* ZnBe2Se3 (Cc), Be vacancy, site 4a at 0.0 0.25 0.5, in the growth that favours it most: r2SCAN with HSE06 band edges formation energy (EF = Eg/2) 0.33 eV